Calculated properties

Within PET-OMat-S (machine-learned potential), tetragonal Pd-Ni-Cu compound Pd<sub>3</sub>NiCu<sub>2</sub> (space group P4/mmm, #123) is found to have a unit cell volume of 80.81 Å³ and a number of formula units Z of 1.

Within DFT (PBEsol), monoclinic Ag<sub>3</sub>In<sub>3</sub>Se<sub>5</sub>Te (space group Cm, #8) is found to have a cell volume V of 538.7 Å³, a number of formula units Z of 2 and a volume per atom of 22.45 Å³.